* NaAlSe2 (C2/c), -1.6% biaxial strain in the (001) plane: LDA (remark: doubtful: it relaxed to a cell whose proportions differ from the given one's by over 8%) V/N 22.5 Å^3/atom
* Mg2Ir5B2As (P4/mbm), F on the B site, 1 in every 12 substituted: PBEsol density of electronic states g(E) within roughly 0.4 eV on either side of the Fermi level 0.304 states/eV per atom
* Sc4AgCu (P4/mmm): PET-OMat-S (machine-learned potential) bulk elastic modulus 66 GPa
* WMoSe4 (P-3m1), at 600 K: r2SCAN+rVV10 median group speed of heat-carrying modes in the direction of best heat conduction 2.4 km/s, median τ of heat-carrying phonons along the κ_max direction 21 ps
* Ni3Mn2Sb(PO4)6 (P1): r2SCAN+U magnitude of the Mn spin magnetic moment with spin-orbit coupling 3.62 μB, total ms (with SOC) 13.00 μB per formula unit
* Tl3Mg2CoF9 (P-3m1): r2SCAN+U ΘCW -1.7 K
* CuAgB2S4 (I-4), +1.2% biaxial strain in the (100) plane: r2SCANh calculated band gap 2.84 eV
* Sc6Zr2Ag(10-10) surface (P-62m), film thickness 21.8 Å: BEEF-vdW (remark: doubtful: it includes the strain energy of another functional's geometry) surface energy 1.55 J m-2
* Mg4Al11Ge4BN20 (P1): r²SCAN net magnetization 0.00 μ_B/atom
* HfTi3Sn2C6 (P3m1): PBEsol isotropic shear modulus μ (Hill approximation) 53.59 GPa, E_Hill 144.2 GPa, C11 250.1 GPa, C12 129.5 GPa, C13 102.2 GPa
* corundum (Al2O3), vacancy on the Al sublattice next to La on the Al site: HSE06 (remark: La_Al–v_Al(+2) can rearrange into a lower defect; the host may rearrange around La_Al–v_Al(+2); La_Al–v_Al can rearrange into a lower defect) metastable (2+/+) double donor level above the valence band 1.19 eV, metastable (2+/+) double donor level below the conduction band 6.91 eV
* MgCd2Te3 (Cc), Li on the Mg site: HSE06 (remark: further charges may be stable) (+/-) transition level above the valence band 0.18 eV, (+/-) transition level below the conduction band 1.97 eV